Simulation summary

compound & space group & case & method & remark & electron band mass [mₑ] \\
\hline
RbHg2InTe4 & #23 & - & r2SCAN+rVV10 & - & 0.26 \\
Ra3Ti2S7 & #139 & - & r2SCAN+rVV10 & - & 0.25 \\
C10H10F6IN2P & #12 & - & rVV10 & doubtful & 2.62 \\
C6Br6 & P21/c & -1.5% biaxial strain in the (100) plane & N12 & - & 0.66 \\
cesium lead tribromide & #127 & -1% uniaxial deformation along [001] & HSE06 & - & 0.23 \\
Fr2LiMoBr6 & #225 & - & r2SCAN+U+rVV10 & - & 1.00 \\
Ca3Mg2Cu2As4 & #164 & - & r²SCAN & - & 0.43 \\
Rb2CdPu3O12 & #1 & - & r²SCAN & - & 5.20 \\
LiAgSiF6 & #163 & - & r2SCAN+rVV10 & - & 0.65 \\
LuCrO4Cl & #12 & - & r²SCAN & - & 2.80 \\
Ge2Nb2O7 & #12 & - & PBEsol & doubtful & 1.09 \\
KFeSe2 & C2/c & +0.75% biaxial strain in the (001) plane & PBEsol & doubtful: the gap is so narrow that the bands may be inverted & 2.15 \\